At the GGA-PBEsol level, MnPSiO (Pmc21) shows a unit cell volume (Z = 2) of 122.4 Å³.

According to r2SCAN+rVV10, KSbCl6 (C2/c) has a unit cell volume of 850.2 Å³, a number of atoms in the cell of 32 and a volume per atom of 26.57 Å³.

At the r²SCAN level, Hf3SnS8 (P2) shows a unit cell volume of 265.0 Å³ and a number of formula units Z of 1.

According to GGA-PBEsol, Hf5In3 (Cmmm, no. 65) has a unit cell volume of 336.4 Å³, a number of formula units Z of 2 and a volume per atom of 21.02 Å³.

According to HSE, AgZn2InS4 (Pmn21) has a unit cell volume (Z = 2) of 356.0 Å³.

According to r²SCAN, MnNi6Al (Fm-3m, no. 225) has a unit cell volume (32 atoms) of 353.6 Å³.

At the GGA-PBEsol level, BaSrCa2Sn2 (Pmn21, no. 31) shows a unit cell volume (12 atoms) of 422.5 Å³ and a volume per atom of 35.21 Å³.

At the GGA-PBEsol level, β-pyrochlore RbOs2O6 shows a unit cell volume of 1035 Å³, a number of formula units Z of 8 and a volume per atom of 14.38 Å³.

According to DFT-LDA, Na3Bi2 (C2/c, no. 15) has a unit cell volume (20 atoms) of 567.8 Å³.

According to PET-OMat-S (machine-learned potential), Mg2WB6 (P6/mmm, no. 191) has a unit cell volume (Z = 1) of 83.39 Å³ and a volume per atom of 9.265 Å³.

At the rigid-ion Morse (force field) level, Ruddlesden-Popper Ba2ZrO4 (I4/mmm, no. 139) shows a unit cell volume of 238.5 Å³, a number of atoms in the cell of 14 and a volume per atom of 17.04 Å³.

At the r2SCAN+rVV10 level, SrCu2Ge2 (I4/mmm, no. 139) shows a unit cell volume (Z = 2) of 181.8 Å³ and a volume per atom of 18.18 Å³.